Calculated properties

TaVMo2B4 (space group Cm) / DFT-r2SCAN / net magnetic moment 0.00 μB per formula unit
triclinic F₈H₂KNp (space group P1̄, #2) / r²SCAN+rVV10 / total spin moment 2.00 μB per formula unit
tetragonal CuFe₂Nb₃ (space group P4/mmm, #123) / rSCAN (remark: another spin order may be lower) / net magnetic moment 2.68 μB per formula unit
tetragonal MoNbPt₆ (space group P4/mmm, #123) / DFT-r2SCAN / total magnetic moment per formula unit 3.06 μB
rhombohedral GaO₃Sc (space group R3̄, #148) / DFT-r2SCAN / magnetic moment 0.00 μB per formula unit
monoclinic Ca₂O₈V₃ (space group C2/m, #12) / r²SCAN+U+rVV10 (remark: the magnetic order is undecided) / net moment per formula unit 3.00 μB
tetragonal Sc₅SiTe₄ (space group I4/m, #87) / DFT-r2SCAN (remark: the magnetic order is undecided) / net moment per formula unit 0.72 μB
orthorhombic AuTl₂ (space group Pnma, #62) / DFT-r2SCAN / magnetic moment 0.00 μB per formula unit